Simulation summary

We ran r²SCAN on Pr4O5Se (Pm) (remark: 4f moments left out) and found that its net magnetic moment is 0.00 μB/formula unit.

When K8Sr2Re3O12(AsO4)3 (P3) is calculated with HSE, the net magnetic moment is 0.00 μB/formula unit.

When Ge4As2Te7 (R3m) is calculated with r2SCAN+rVV10, the net magnetic moment is 0.00 μB/formula unit.

We ran r2SCAN+rVV10 on TlRbCs2Br6 (Fm-3m) and found that its net magnetic moment is 0.00 μB/formula unit.

When Zr2N2Po (P21/m) is calculated with r2SCAN+rVV10, the net magnetic moment is 0.00 μB/formula unit.

When Tl2O (Fm-3m) is calculated with GGA-PBE, the net magnetic moment is 0.00 μB/formula unit.

We ran r2SCAN+rVV10 on UAc2Tl3Te6 (C2/m) and found that its net magnetic moment is 0.00 μB/formula unit.

We ran r²SCAN on W2RuB (Cmcm) and found that its net magnetic moment is 0.00 μB/formula unit.

When lisiguangite (PtCuBiS3) is calculated with r2SCAN+rVV10, the net magnetic moment is 0.00 μB/formula unit.

We ran r²SCAN on perovskite MoSrO3 (Pm-3m) and found that its net magnetic moment is 0.00 μB/formula unit.

We ran r2SCAN+U on CoPO4 (Pnma) and found that its net magnetic moment is 0.00 μB/formula unit.

When Zr4C3As (P63/mmc) is calculated with r²SCAN, the net magnetic moment is 0.00 μB/formula unit.